Compound; Space group; Method; Bulk modulus B0 [GPa]
MoO5P; P4/n; r2SCAN+U+rVV10; 68